DFT results

Calculations on LiBiMgCl6 [R3] with r²SCAN with spin-orbit coupling yield a r2SCAN spin splitting at the valence band maximum of 5 meV, a r2SCAN spin splitting at the conduction band minimum of 0.000 meV, a Rashba parameter at the conduction band minimum (r2SCAN) of 0.03 eV Å and a valence-band-edge valley splitting calculated with r²SCAN of 5 meV.
Calculations on HfNI [Pmmn] with r²SCAN with spin-orbit coupling yield a r2SCAN spin splitting at the valence band maximum of 0.000 meV, a Rashba spin-orbit coupling strength at the top of the valence band in r2SCAN of 0.00 eV Å, a r2SCAN spin splitting at the conduction band minimum of 0.000 meV, a Rashba parameter at the conduction band minimum (r2SCAN) of 0.00 eV Å and a valence-band-edge valley splitting calculated with r²SCAN of 0.000 meV.